Simulation summary

crystal, symmetry, case, theory, remark, result
CaZrSi2O7, C2, Zr on Si's site, r²SCAN with HSE06 band edges, -, "zero-phonon line (ZPL) for electron capture at q = +1 5.45 eV; structural relaxation energy after a defect of charge +1 captures an electron 1.58 eV; average phonon energy for electron capture in charge state +1 66 meV; S (Huang–Rhys, lower bound) for e⁻ capture at q = +1 23.8; classical barrier for electron capture by multiphonon emission at a center of charge +1 2.38 eV; vertical emission energy for radiative electron capture by the +1 state 3.88 eV"
barium magnesium fluoride (Ba2Mg3F10), C2/m, "barium-on-magnesium antisite defect (Ba(Mg)), crystallographic site 4i, (x, y, z) = (0.43, 0, 0.55)", r²SCAN with HSE06 band edges, -, "zero-phonon line (ZPL) for electron capture at q = +1 6.69 eV; structural relaxation energy after a defect of charge +1 captures an electron 2.56 eV; average phonon energy for electron capture in charge state +1 57 meV; S (Huang–Rhys, lower bound) for e⁻ capture at q = +1 45.0; classical barrier for electron capture by multiphonon emission at a center of charge +1 1.67 eV; vertical emission energy for radiative electron capture by the +1 state 4.13 eV"
strontium aluminum antimonide (Sr3AlSb3), Cmce, aluminum monovacancy (V(Al)), r²SCAN+rVV10 with HSE06 band edges, further charges may be stable, zero-phonon line (ZPL) for electron capture at q = -1 0.61 eV; structural relaxation energy after a defect of charge -1 captures an electron 0.12 eV; vertical emission energy for radiative electron capture by the -1 state 0.49 eV; free-to-bound emission linewidth at 300 K (electron capture in charge state -1) 0.19 eV
SrGa2O4, P21/c, "Ga vacancy, site 4e at 0.3 0.59 0.89", r²SCAN with HSE06 band edges, -, ZPL energy for hole capture by the -2 charge state 2.84 eV; classical NMP hole-capture barrier (initial charge state -2) 0.09 eV